derived from AMSET without the carriers' screening of phonons (r²SCAN's bands fitted to HSE06's, with spin-orbit coupling), and from the phonons' Boltzmann equation (r²SCAN+rVV10) gives CaCd2Se3 (space group #44) a peak figure of merit with electrons at 900 K for the lattice scaled from 300 K of 0.448.

derived from AMSET without the carriers' screening of phonons (r²SCAN's bands fitted to HSE06's, with spin-orbit coupling), and from the phonons' Boltzmann equation (r²SCAN+rVV10) predicts that CdI2-type SiS2 has a peak figure of merit with electrons at 900 K for the lattice scaled from 300 K of 0.309.